Simulation summary

Crystal	Symmetry	Case	experiment	Theory	Remark	Calculated band gap [eV]
AuCuI₂	P4̄m2	-	-	HSE06 hybrid DFT	-	1.49
SrRuGa	P4/nmm	-	-	HSE06 hybrid DFT	-	0.00
Zr₂SrBaAs₄O₁₆	C2/m	under +1.2% shear between [010] and [001]	-	revPBE0	-	6.32
GaInNSb	Pm	in the InGaNAs lattice	-	DFT (PBEsol)	-	0.00
V4Ir5Zn	P4/mmm	-	-	r2SCAN meta-GGA	-	0.00
TiVMoCu	F-43m	-	-	M06-SX	-	0.00
InPt₂Sc₂	P4/mbm	-	-	r2SCAN meta-GGA	-	0.00
AlPt₄Sc₂Si₃	P4̄m2	-	-	r2SCAN meta-GGA	-	0.00
YLiTl₂I₆	Fm3̄m	-	-	DSH	-	4.22
Y₄Si₂SeS	R3m	-	-	TASK	-	0.00
In4GaP5	I-4	on the lattice of In4GaAs5	unstrained Ga0.2In0.8P (alloy, F-43m): band gap = 1.54 eV (single crystal, 300 K, direct, absorption)	DFT (PBEsol)	doubtful: the gap is so narrow that the bands may be crossed or inverted	0.13
NiRb₂O₂	I4/mmm	-	-	GW (G0W0 from r2SCAN)	-	4.16
MgSnSiO5	C2/c	-	-	HSE06 hybrid DFT	-	4.84
ordered Ge₀.₂₅Si₀.₇₅	P6̄m2	(0001) biaxial strain, ε_∥ = -3%, ε_⊥ = 0	-	SOGGA11-X	-	2.58
ScRhAs	P-62m	(10-10) surface, 5.7 Å film	-	HSE03	-	0.00
Sn₆Co₃V₃Y	P6mm	-	-	r2SCAN meta-GGA	-	0.00
Sc3Pt4Zn2	C2/m	-	-	HISS+SOC	-	0.00
C₈H₁₀Br₃NO₈Pb	P1̄	-	-	HSE06 hybrid DFT	-	3.88
MnZnF₄	Cc	-	-	HSE06 hybrid DFT	-	4.61
Mo2S3Te	P3m1	-	-	r2SCAN+rVV10	-	0.00
Ru₆MoV	Amm2	-	-	HISS	-	0.00
BaAu2Te2S6	P-1	-	-	HSE06 hybrid DFT	-	2.57
CuRh₃Ca₂	R3̄m	-	-	r2SCAN meta-GGA	-	0.00
Pd₃NiFe₄	C2/m	-	-	HSE06 hybrid DFT	-	0.00